We ran optB88-vdW on Ge4SSe3 (space group Pmm2, orthorhombic) and found that its volume of the unit cell is 188.3 Å³ and its number of formula units Z is 1.